Measurements on CeRu2Si2 (heavy fermion) yield a Sommerfeld coefficient of 350 mJ/(mol K²).
By experiment, one obtains for Na (sample may be partly transformed from bcc to hcp) a Sommerfeld coefficient of 1.37 mJ/(mol K²).
By experiment, one obtains for Zn (hexagonal) a Sommerfeld coefficient of 0.65 mJ/(mol K²).
Measurements on Pt yield a Sommerfeld coefficient of 7 mJ/(mol K²).
Measurements on Li (low temperature) yield a Sommerfeld coefficient of 1.8 mJ/(mol K²).
By experiment, one obtains for Nb2AsC (MAX phase) a Sommerfeld coefficient of 4.72 mJ/(mol K²).
Measurements on ScCo2 (zero field, at 0 K) yield a Sommerfeld coefficient of 18.39 mJ/(mol K²).
By experiment, one obtains for C (graphite) a Sommerfeld coefficient of 0.0138 mJ/(mol K²).